Calculated properties

According to PBEsol, Mn5Al (space group Cmmm, orthorhombic) has a K0 of 213 GPa.